Q: What does r2SCAN meta-GGA give for Mg2VO3(PO4) (space group Cm)?
A: The convex hull distance ΔE_hull is 8 meV per atom, the E_coh is 5.62 eV/atom and the ρ is 3.24 g/cm³.

Q: What does r2SCAN meta-GGA give for ZnBeSi2O6 (space group Ibam)?
A: The convex hull distance ΔE_hull is 22 meV per atom, the E_coh is 5.90 eV/atom and the ρ is 3.08 g/cm³.